DFT results

| formula | symmetry | theory | field gradient Vzz (O) [×10²¹ V/m²] | field gradient's asymmetry (O) | quadrupole coupling size (O) [MHz] | highest NQR line (O) [MHz] |
|---|---|---|---|---|---|---|
| KCOF3 (potassium trifluoromethoxide) | P2_1/c, #14 | r2SCAN | 11.9 | 0.07 | 7.36 | 2.20 |